First-principles data

r2SCAN+rVV10 gives YBiTe3 in R-3m a magnetic moment per formula unit of 0.00 μB.